Ti5Pd4Cu (Pmmm) was studied in r2SCAN, where its unit cell volume (10 atoms) equals 151.7 Å³. MgAgZn2 (Fm-3m) was studied in PBE+D3(BJ), where its cell volume V (Z = 4) equals 257.6 Å³. Within r2SCAN, TaPt2B (P-3m1) is found to have a volume of the unit cell (Z = 18) of 984.2 Å³. Within MACE-MPA-0 (machine-learned potential), PtNbSi (No. 62) is found to have a unit cell volume (Z = 4) of 182.8 Å³. Within vdW-DF3-opt2, Zr$_2$SSe$_2$Te (No. 6) is found to have a unit cell volume of 156.2 Å³ and a number of atoms in the cell of 6. Within PET-OMAD-S (machine-learned potential), GaAlAu (No. 216) is found to have a unit cell volume of 219.0 Å³, a number of atoms in the cell of 12 and a volume per atom of 18.25 Å³. CuAlO$_2$ (copper aluminum oxide) (No. 156) was studied in MACE-MPA-0 (machine-learned potential), where its unit cell volume (4 atoms) equals 46.74 Å³ and its volume per atom equals 11.69 Å³. AgO$_4$I (No. 121) was studied in PET-OMat-S+D3(BJ) (machine-learned potential), where its unit cell volume (12 atoms) equals 192.6 Å³ and its volume per atom equals 16.05 Å³. Within PET-MAD-S 1.6 (machine-learned potential), alpha-quartz silica is found to have a volume of the unit cell (Z = 3) of 113.8 Å³. Y$_2$MgO$_4$ (No. 64) was studied in PBEsol, where its conventional cell volume equals 338.4 Å³ and its number of atoms in the cell equals 28. Within r2SCAN, In$_2$TeS$_4$ (No. 87) is found to have a volume of the unit cell (14 atoms) of 373.8 Å³. RbNbF$_6$ (rubidium hexafluoroniobate) (No. 225) was studied in PBE, where its cell volume V (32 atoms) equals 872.6 Å³ and its volume per atom equals 27.27 Å³.